## hexagonal YCo3Cu2 (P6/mmm), neutral B in an interstitial position, 36-atom cell, from the pure elements
BEEF-vdW results
remark: doubtful: it includes the strain energy of another functional's geometry
formation energy: 0.7 eV

## hexagonal ordered Hf0.75Zr0.25N (P-6m2), neutral Zr vacancy, 32-atom cell, from the pure elements
AM05 results
remark: doubtful: it includes the strain energy of another functional's geometry
formation energy: 4.5 eV